Q: What does GGA-PBEsol give for strontium magnesium oxide (Sr3MgO4) (Pm-3m)?
A: The volume per atom is 15 Å³/atom.

Q: What does GGA-PBE give for calcium magnesium sulfide (CaMgS2) (P4/mmm)?
A: The volume per atom is 21 Å³/atom.